CaBeGe in P63/mmc by DFT (PBEsol) -> hardening of the highest Raman-active phonon for 1% linear compression 16.7 cm-1